OsCl2F6 (R-3, No. 148) was studied in optB88-vdW+SOC (remark: another spin order may be lower), where its total magnetic moment equals 1.79 μB per formula unit.